DFT (LDA) predicts that VMnCoNi (space group Pmmm) (remark: doubtful) has a magneto-crystalline anisotropy energy per atom (positive values indicate an easy axis) of -0.013 meV per atom and a Ku of -0.197 MJ/m³.